First-principles data

| compound | symmetry | system | method | remark | result |
|---|---|---|---|---|---|
| CaZnOS | P63mc, no. 186 | antisite S on the O sublattice (S_O) | r2SCAN with HSE06 band edges | - | ZPL of the conduction-band-to-defect transition (initial charge state +1) 3.74 eV; Franck-Condon shift d_FC for capture of an electron by a center of charge +1 0.74 eV; average phonon energy for electron capture in charge state +1 32 meV; lower bound on the HR factor for electron capture at charge +1 23.3; classical ΔE_b for nonradiative electron capture at charge +1 3.04 eV; peak emission energy E_em for electron capture at charge +1 (if radiative) 3.00 eV |
| cristobalite-like GeSe2 | I-42d, no. 122 | As atom occupying a Se lattice site (As_Se) | r2SCAN+rVV10 with HSE06 band edges | - | ZPL position for hole capture by a center of charge -1 1.25 eV; Franck–Condon shift for hole capture at charge -1 0.23 eV; average phonon energy for hole capture in charge state -1 29 meV; Huang–Rhys factor (lower bound) for hole capture in the -1 charge state 8.0; crossing-point barrier for nonradiative multiphonon hole capture by the center in charge state -1 1.11 eV; emission peak energy for radiative hole capture in charge state -1 1.02 eV |
| Li4GeO4 | Cmcm, no. 63 | Ge vacancy (V_Ge) | r2SCAN with HSE06 band edges | further charges may be stable | ZPL position for hole capture by a center of charge -2 3.40 eV; Franck–Condon shift for hole capture at charge -2 1.15 eV; emission peak energy for radiative hole capture in charge state -2 2.25 eV; full width at half maximum of the emission band at 300 K for hole capture at charge -2 0.66 eV |
| indium aluminum nitride In2AlN3 | Cmc21, no. 36 | interstitial N (N_i) | r2SCAN with HSE06 band edges | - | ZPL of the conduction-band-to-defect transition (initial charge state +2) 1.48 eV; Franck-Condon shift d_FC for capture of an electron by a center of charge +2 0.57 eV; average phonon energy for electron capture in charge state +2 129 meV; lower bound on the HR factor for electron capture at charge +2 4.4; peak emission energy E_em for electron capture at charge +2 (if radiative) 0.91 eV |
| bismuth aluminum sulfide BiAl2S4 | P4/nnc, no. 126 | S vacancy (V_S) | r2SCAN with HSE06 band edges | - | ZPL position for hole capture by a center of charge +1 2.11 eV; Franck–Condon shift for hole capture at charge +1 1.02 eV; average phonon energy for hole capture in charge state +1 22 meV; Huang–Rhys factor (lower bound) for hole capture in the +1 charge state 45.9; crossing-point barrier for nonradiative multiphonon hole capture by the center in charge state +1 0.29 eV; emission peak energy for radiative hole capture in charge state +1 1.09 eV |
| silver magnesium gallium fluoride AgMgGaF6 | P-31c, no. 163 | interstitial H atom (H_i) | r2SCAN with HSE06 band edges | - | ZPL position for hole capture by a center of charge -1 2.73 eV; Franck–Condon shift for hole capture at charge -1 1.79 eV; crossing-point barrier for nonradiative multiphonon hole capture by the center in charge state -1 0.12 eV |
| indium tungsten oxide In6WO12 | R-3, no. 148 | interstitial O (O_i) | DFT-HSE06 | - | ZPL of the conduction-band-to-defect transition (initial charge state +1) 2.35 eV; Franck-Condon shift d_FC for capture of an electron by a center of charge +1 1.45 eV; peak emission energy E_em for electron capture at charge +1 (if radiative) 0.90 eV; full width at half maximum of the emission band at 300 K for electron capture at charge +1 0.88 eV |
| CaBi6V4O20 | P-1 | Pm on Ca's site | r2SCAN with HSE06 band edges | further charges may be stable | ZPL position for hole capture by a center of charge 0 3.18 eV; Franck–Condon shift for hole capture at charge 0 1.00 eV; average phonon energy for hole capture in charge state 0 74 meV; Huang–Rhys factor (lower bound) for hole capture in the 0 charge state 13.5; crossing-point barrier for nonradiative multiphonon hole capture by the center in charge state 0 1.19 eV; emission peak energy for radiative hole capture in charge state 0 2.18 eV |
| ordered Mg0.5Zn0.5Se | Pna21, no. 33 | antisite Zn on the Se sublattice (Zn_Se), site 4a at 0.07 0.62 0.37 | r2SCAN+rVV10 with HSE06 band edges | further charges may be stable | ZPL of the conduction-band-to-defect transition (initial charge state +2) 1.69 eV; Franck-Condon shift d_FC for capture of an electron by a center of charge +2 0.81 eV; average phonon energy for electron capture in charge state +2 16 meV; lower bound on the HR factor for electron capture at charge +2 50.4; classical ΔE_b for nonradiative electron capture at charge +2 0.24 eV; peak emission energy E_em for electron capture at charge +2 (if radiative) 0.87 eV |
| C12H16CaK2N12O16 | C2/m, no. 12 | La atom occupying a Ca lattice site (La_Ca) | r2SCAN+rVV10 with HSE06 band edges | further charges may be stable | ZPL position for hole capture by a center of charge 0 4.61 eV; Franck–Condon shift for hole capture at charge 0 1.80 eV; average phonon energy for hole capture in charge state 0 119 meV; crossing-point barrier for nonradiative multiphonon hole capture by the center in charge state 0 1.11 eV; emission peak energy for radiative hole capture in charge state 0 2.82 eV; full width at half maximum of the emission band at 300 K for hole capture at charge 0 1.10 eV |
| Y3CuGeS7 | P63 | Sb on Ge's site | r2SCAN with HSE06 band edges | - | ZPL position for hole capture by a center of charge 0 1.59 eV; Franck–Condon shift for hole capture at charge 0 0.50 eV; average phonon energy for hole capture in charge state 0 31 meV; Huang–Rhys factor (lower bound) for hole capture in the 0 charge state 15.7; crossing-point barrier for nonradiative multiphonon hole capture by the center in charge state 0 0.60 eV; emission peak energy for radiative hole capture in charge state 0 1.09 eV |
| ordered GeTe0.25Se0.75 | Pmn21, no. 31 | Se vacancy (V_Se), site 2a at 0 0.76 0.03 | r2SCAN+rVV10 with HSE06 band edges | further charges may be stable; By its imaginary polar vibration the perfect crystal would distort at 0 K, and these numbers are for the undistorted form | ZPL of the conduction-band-to-defect transition (initial charge state +2) 0.45 eV; Franck-Condon shift d_FC for capture of an electron by a center of charge +2 0.18 eV; average phonon energy for electron capture in charge state +2 17 meV; lower bound on the HR factor for electron capture at charge +2 10.7; classical ΔE_b for nonradiative electron capture at charge +2 0.10 eV; peak emission energy E_em for electron capture at charge +2 (if radiative) 0.27 eV |
| beta-GaS | P63/mmc, no. 194 | N atom occupying a S lattice site (N_S) | r2SCAN+rVV10 with HSE06 band edges | - | ZPL of the conduction-band-to-defect transition (initial charge state 0) 1.71 eV; Franck-Condon shift d_FC for capture of an electron by a center of charge 0 0.25 eV; average phonon energy for electron capture in charge state 0 33 meV; lower bound on the HR factor for electron capture at charge 0 7.6; classical ΔE_b for nonradiative electron capture at charge 0 2.15 eV; peak emission energy E_em for electron capture at charge 0 (if radiative) 1.46 eV |
| Sr4Bi2O9 | P21/c | N on O's site, site 4e at 0.23 0.54 0.47 | r2SCAN with HSE06 band edges | - | ZPL position for hole capture by a center of charge -1 1.94 eV; Franck–Condon shift for hole capture at charge -1 0.89 eV; average phonon energy for hole capture in charge state -1 40 meV; Huang–Rhys factor (lower bound) for hole capture in the -1 charge state 22.1; crossing-point barrier for nonradiative multiphonon hole capture by the center in charge state -1 0.31 eV; emission peak energy for radiative hole capture in charge state -1 1.04 eV |
| gallium vanadium oxide GaVO4 | Cmcm, no. 63 | antisite vanadium on the Ga sublattice | r2SCAN with HSE06 band edges | - | ZPL position for hole capture by a center of charge 0 2.45 eV; Franck–Condon shift for hole capture at charge 0 0.56 eV; average phonon energy for hole capture in charge state 0 96 meV; emission peak energy for radiative hole capture in charge state 0 1.89 eV |
| CdSiP2 | I-42d, no. 122 | P vacancy (V_P) | DD-RSH-CAM | further charges may be stable | ZPL position for hole capture by a center of charge -1 1.07 eV; Franck–Condon shift for hole capture at charge -1 0.22 eV; average phonon energy for hole capture in charge state -1 33 meV; Huang–Rhys factor (lower bound) for hole capture in the -1 charge state 6.8; crossing-point barrier for nonradiative multiphonon hole capture by the center in charge state -1 0.79 eV; emission peak energy for radiative hole capture in charge state -1 0.84 eV |